[r2SCAN] SnMg4O5 [I4/mmm, No. 139]: cell volume (20 atoms) = 224.5 Å³, volume per atom = 11.22 Å³